diamond cubic Si (Fd-3m), interstitial H next to interstitial O by DFT-HSE06 -> transition level ε(+1/-1) measured from the VBM 0.71 eV, transition level ε(+1/-1) measured down from the CBM 0.44 eV
kesterite copper zinc tin selenide (I-4), aluminum on the tin site (Al_Sn) by r²SCAN with HSE06 band edges -> transition level ε(0/-1) measured from the VBM 0.03 eV, transition level ε(0/-1) measured down from the CBM 0.75 eV
ordered Mg0.25Zn0.75S (P-43m), hydrogen interstitial (H_i) by r²SCAN with HSE06 band edges -> transition level ε(+1/-1) measured from the VBM 2.26 eV, transition level ε(+1/-1) measured down from the CBM 1.31 eV
iridium sesquisulfide (Pbcn), copper interstitial (Cu_i) by r²SCAN with HSE06 band edges -> transition level ε(+1/0) measured from the VBM 1.73 eV, transition level ε(+1/0) measured down from the CBM 0.05 eV
zinc-blende GaSb (F-43m), vacancy of Sb next to interstitial H by DFT-r2SCAN (remark: v_Sb–H_i(-1) can rearrange into a lower defect; v_Sb–H_i can rearrange into a lower defect) -> transition level ε(0/-1) measured from the VBM 0.45 eV
O6PtSr3Zn (R-3c), nitrogen on the oxygen site (N_O) by DFT-HSE06 -> transition level ε(+1/0) measured from the VBM 0.64 eV, transition level ε(+1/0) measured down from the CBM 3.76 eV, transition level ε(0/-1) measured from the VBM 1.79 eV, transition level ε(0/-1) measured down from the CBM 2.60 eV
BT2 (Pnma), potassium on the barium site (K_Ba) by DD-RSH-CAM -> transition level ε(0/-1) measured from the VBM 2.07 eV, transition level ε(0/-1) measured down from the CBM 3.96 eV
BaS3Sn (Pnma), aluminum on the tin site (Al_Sn) by DFT-HSE06 -> transition level ε(+1/-1) measured from the VBM 0.58 eV, transition level ε(+1/-1) measured down from the CBM 1.11 eV
Ti2Ir2BiAs (Pm), interstitial H by r²SCAN with HSE06 band edges -> transition level ε(+1/-1) measured from the VBM 1.01 eV, transition level ε(+1/-1) measured down from the CBM 0.23 eV
alpha-aluminium oxide (R-3c), nitrogen on the oxygen site paired with the hydrogen interstitial (N_O–H_i) by DFT-HSE06 -> transition level ε(+2/+1) measured from the VBM 0.81 eV, transition level ε(+2/+1) measured down from the CBM 7.30 eV, transition level ε(+1/0) measured from the VBM 0.98 eV, transition level ε(+1/0) measured down from the CBM 7.13 eV, transition level ε(0/-2) measured from the VBM 6.87 eV, transition level ε(0/-2) measured down from the CBM 1.23 eV
MgCdZn2Te4 (I-42m), Li on Zn's site by DFT-HSE06 -> transition level ε(0/-1) measured from the VBM 0.07 eV, transition level ε(0/-1) measured down from the CBM 2.17 eV
NaBr·2H2O (P21/c), oxygen vacancy (V_O), Wyck. 4e, frac. coords [0.21, 0.69, 0.83] by DD-RSH-CAM (remark: further charges may be stable) -> transition level ε(+2/0) measured from the VBM 2.66 eV, transition level ε(+2/0) measured down from the CBM 5.55 eV
α-molybdic oxide (Pnma), copper interstitial (Cu_i) by r²SCAN+rVV10 with HSE06 band edges (remark: further charges may be stable) -> transition level ε(+3/+2) measured from the VBM 0.45 eV, transition level ε(+3/+2) measured down from the CBM 2.82 eV, transition level ε(+2/+1) measured from the VBM 1.85 eV, transition level ε(+2/+1) measured down from the CBM 1.42 eV, transition level ε(+1/0) measured from the VBM 3.16 eV, transition level ε(+1/0) measured down from the CBM 0.12 eV
o-hafnium dioxide (Pca21), tantalum on the hafnium site (Ta_Hf) by PBE0 (remark: some electrons of Ta_Hf(-3) may be the host's own; some electrons of Ta_Hf(-4) may be the host's own) -> transition level ε(-3/-4) measured from the VBM 5.92 eV
N2SrTi (P4/nmm), aluminum on the titanium site (Al_Ti) by DFT-HSE06 (remark: further charges may be stable) -> transition level ε(0/-1) measured from the VBM 0.51 eV, transition level ε(0/-1) measured down from the CBM 1.45 eV
BaHf2O5 (C2/m), hafnium self-interstitial (Hf_i) by DD-RSH-CAM -> transition level ε(+4/+3) measured from the VBM 5.08 eV, transition level ε(+4/+3) measured down from the CBM 1.42 eV, transition level ε(+3/+2) measured from the VBM 5.19 eV, transition level ε(+3/+2) measured down from the CBM 1.31 eV